{"formula": "Bi₄Sb₂Se₃Te₆", "sg": "Cm, monoclinic", "xc": "PET-OMAD-S+D3(BJ) (machine-learned potential)", "unit cell volume (Z = 2) [Å³]": 877.2, "volume per atom [Å³]": 29.24}
{"formula": "Sr₅ZnNb₃₆O₉₆", "sg": "Pm, monoclinic", "xc": "r2SCAN", "unit cell volume [Å³]": 1800, "number of atoms in the cell": 138}
{"formula": "monoclinic samarium oxymolybdate", "xc": "r2SCANh", "unit cell volume (Z = 8) [Å³]": 967.7}
{"formula": "TaW₆Mo", "sg": "P4/mmm, tetragonal", "xc": "r2SCAN", "conventional cell volume [Å³]": 128.6, "number of formula units Z": 1, "volume per atom [Å³]": 16.08}
{"formula": "Rb₂PbSe₂O₈", "sg": "R3̄m, rhombohedral", "xc": "r2SCAN", "cell volume (hexagonal axes, 39 atoms) [Å³]": 637.9}
{"formula": "Na2PaPuTe4", "sg": "P2/m", "xc": "r2SCAN+rVV10", "volume of the conventional unit cell (8 atoms) [Å³]": 258.5}
{"formula": "MnV₂N₃", "sg": "R3̄m, rhombohedral", "xc": "PBE", "volume of the unit cell (hexagonal axes) [Å³]": 152.6, "number of formula units Z": 3}
{"formula": "TlLaO₃", "sg": "P3m1, trigonal", "xc": "r2SCAN", "unit cell volume [Å³]": 75.95, "number of formula units Z": 1}
{"formula": "Y₂SiS", "sg": "I4₁/amd, tetragonal", "xc": "r2SCAN+D3(BJ)", "unit-cell volume [Å³]": 366.6, "number of formula units Z": 4}
{"formula": "MgZnSe₂", "sg": "P3m1, trigonal", "xc": "PBE+D3(BJ)+U", "unit cell volume (4 atoms) [Å³]": 96.14}
{"formula": "V₂Au₃", "sg": "P4/nmm, tetragonal", "xc": "r2SCAN", "volume of the unit cell (Z = 2) [Å³]": 164.4}
{"formula": "K2NaLiTeSe", "sg": "I212121", "xc": "HSE06", "conventional cell volume (24 atoms) [Å³]": 720.0, "volume per atom [Å³]": 30.00}